Computed values

Task: estimate the r2SCAN result for Ca4Zn3Ga5 [Pm, no. 6].
Answer: g(E_F) 0.34 per eV per atom

Q: What does r2SCAN give for SrZn3Al2 [Cmcm, no. 63]?
A: The g(E_F) is 0.23 per eV per atom.

Q: What does r2SCAN give for Sr2Rh9B6 [P6/mmm, no. 191]?
A: The g(E_F) is 0.22 per eV per atom.

Q: What does r2SCAN give for CoNi3 [I4/mmm]?
A: The g(E_F) is 1.17 per eV per atom.